Computed values

## zinc-blende gallium monoarsenide, vanadium interstitial migration, +2 charge state, unpaired electrons: 3
RPA+ on r²SCAN's orbitals results
migration barrier (in all three dimensions): 1.47 eV